DFT results

* RbH2PO2 [Pnma], F on O's site, in equilibrium with the phases into which the crystal would decompose: r²SCAN with HSE06 band edges formation energy in the +1 charge state with the Fermi level at the valence band maximum -1.98 eV, formation energy in the 0 charge state with the Fermi level at the valence band maximum 2.05 eV, formation energy in the -1 charge state with the Fermi level at the valence band maximum 5.79 eV
* Sc8Se3S4 [C2/m, monoclinic]: r²SCAN with the coupling to phonons r2SCAN Sommerfeld coefficient 22.80 mJ/(mol K²)
* MnHfF6 [R-3, rhombohedral]: r²SCAN+U lattice vibrational free energy at 50 K 47 meV/atom, lattice vibrational free energy at 100 K 43 meV/atom, lattice vibrational free energy at 200 K 27 meV/atom, lattice vibrational free energy at 298 K 2 meV/atom, lattice vibrational free energy at 600 K -114 meV/atom, lattice vibrational free energy at 1000 K -325 meV/atom
* Cd2LaS3 [P-3m1, trigonal]: r2SCAN softest optical mode frequency at q = 0 (negative if unstable) 56.69 cm^-1
* Rb6Cl2I3Br [C2, monoclinic]: r2SCAN relative permittivity εr (electronic contribution, averaged over directions) 2.492, isotropically averaged refractive index n(λ → ∞) 1.579
* BaSr3Pd [Cmmm, orthorhombic]: r²SCAN+rVV10 average QTAIM atomic volume of Ba 49.3 Å3, average QTAIM atomic volume of Sr 42.1 Å3, average QTAIM atomic volume of Pd 58.1 Å3
* Y2ZnS4 [Pnma, orthorhombic], vanadium at the Zn position: r²SCAN with HSE06 band edges (remark: further charges may be stable) (2+/3+) charge transition level above the VBM 0.30 eV, (2+/3+) charge transition level below the CBM 3.08 eV, (+/2+) charge transition level above the VBM 0.66 eV, (+/2+) charge transition level below the CBM 2.72 eV, (0/+) charge transition level above the VBM 1.98 eV, (0/+) charge transition level below the CBM 1.40 eV
* Cr2IrTe6 [C2/m, monoclinic]: r²SCAN+rVV10 V/N 25.6 A^3/atom
* NbN [P-62m, hexagonal]: r2SCAN density of states at the Fermi level 0.12 per eV per atom
* Mg6Zn2N [Fm-3m, cubic]: HSE06 DOS near EF (about ±0.2 eV) 0.289 states/eV per atom
* Ti2RhPt9 [P4/mmm, tetragonal]: r2SCAN Rh-projected spin moment magnitude from a calculation with spin-orbit coupling 0.49 μB
* Ba3MoO6 [P21/c]: r2SCAN E(VB) − E(VB−1) 0.00 eV
* CrIr5 [Cmmm, orthorhombic]: r2SCAN density of states at the Fermi level with spin-orbit coupling 0.74 per eV per atom, SOC-corrected cohesive energy 6.07 eV/atom
* La6Bi2Te3S [C2/m, monoclinic]: r²SCAN+rVV10 unsigned quadrupole coupling constant (QCC) of S 2.51 MHz, highest NQR transition frequency for S 1.26 MHz
* MgZnSeS [P3m1, trigonal]: r²SCAN+rVV10 ΔEf -1.22 eV/atom
* amorphous SiO2-B2O3-Y2O3-Al2O3 (14.7 mol% B2O3, 12 mol% Y2O3 and 6.7 mol% Al2O3, balance SiO2): r²SCAN+rVV10 (remark: a learned potential made the glass) vL 5.32 km s⁻¹, transverse sound velocity 2.97 km s⁻¹
* V2CoIr [P4/mmm, tetragonal]: r2SCAN absorption cross section per unit volume of a small sphere in water from 400 to 700 nm 8.1 μm²/μm³, absorption cross section per unit volume of a small sphere in water from 700 to 1350 nm 3.3 μm²/μm³
* Au(001)/α-silicon nitride-structured Si3N4(0001) interface: r²SCAN+rVV10 with HSE06 band edges n-type Schottky barrier 4.25 eV
* Ca3PdGa3Si2 [P-62m, hexagonal]: r2SCAN imaginary part of the interband dielectric function at 3 eV 13, imaginary part of the interband dielectric function at 5 eV 6.8
* Mo2BC [Cmcm, orthorhombic]: rev-vdW-DF2 ΔEf -0.30 eV/atom
* TlSr2ScO5 [Ima2, orthorhombic]: r²SCAN with spin–orbit coupling spin-splitting energy ΔE (VB) 0.00 meV, conduction-band spin splitting Δc 0.00 meV
* Ba3PaTi2O9 [P-3m1, trigonal]: r2SCAN net magnetization 0.055 T, spin polarization ratio at the Fermi level 100 %
* Mn4GaGeC2 [P-6m2]: r2SCAN 3d-projected electron count per Mn site in the occupied bands 5.7, EF-referenced center of mass of the occupied Mn 3d partial DOS -2.84 eV, 4s-projected electron count per Ga site in the occupied bands 1.2, EF-referenced center of mass of the occupied Ga 4s partial DOS -6.69 eV, 4p-projected electron count per Ga site in the occupied bands 2.3, EF-referenced center of mass of the occupied Ga 4p partial DOS -3.70 eV
* ScNiRhGe3 [I4/mmm, tetragonal]: r2SCAN 3d-projected electron count per Sc site in the occupied bands 1.8, EF-referenced center of mass of the occupied Sc 3d partial DOS -2.18 eV, 3d-projected electron count per Ni site in the occupied bands 8.9, EF-referenced center of mass of the occupied Ni 3d partial DOS -2.72 eV, 4d-projected electron count per Rh site in the occupied bands 8.4, EF-referenced center of mass of the occupied Rh 4d partial DOS -2.98 eV
* dhcp FeH [P6_3/mmc, hexagonal]: r2SCAN imaginary part of the interband dielectric function at 0.5 eV 28, imaginary part of the interband dielectric function at 0.75 eV 27, imaginary part of the interband dielectric function at 1 eV 23, imaginary part of the interband dielectric function at 1.25 eV 22, imaginary part of the interband dielectric function at 1.5 eV 21, imaginary part of the interband dielectric function at 2 eV 17
* Cs4MgCdSn2 [C2/m]: PET-MAD-S 1.6+D3(BJ) (machine-learned potential) K0 11 GPa
* hexagonal InGaO3 [P6_3/mmc, hexagonal]: optB88-vdW ΔEf -1.90 eV/atom
* TaNb2In [Cmmm, orthorhombic]: r2SCAN V/N 18.9 A^3/atom
* Sr2GdRuO6 [I4/m]: r2SCAN 5d-projected electron count per Gd site in the occupied bands 1.4, occupied Gd 5d band centre relative to the VBM -3.18 eV, 4f-projected electron count per Gd site in the occupied bands 7.1, occupied Gd 4f band centre relative to the VBM -2.40 eV, 4d-projected electron count per Ru site in the occupied bands 5.5, occupied Ru 4d band centre relative to the VBM -4.24 eV
* NbP4O12 [C2/c]: r2SCAN Néel point 1.5 K, magnetic transition temperature (MFA) 2.7 K, paramagnetic Curie temperature θp -1.2 K, total magnon bandwidth W_mag 1.9 meV, maximum magnon velocity v_max 0.92 km s⁻¹, lowest magnon propagation speed 0.25 km s⁻¹
* K2Zr(BO3)2 [R-3m], K vacancy, in the growth that favours it most: r²SCAN with HSE06 band edges (remark: further charges may be stable) formation energy in the 0 charge state with the Fermi level at the valence band maximum 1.60 eV, formation energy in the -1 charge state with the Fermi level at the valence band maximum 2.49 eV
* Magnéli phase V7O13: r2SCAN total magnetic moment per atom 0.45 μB/atom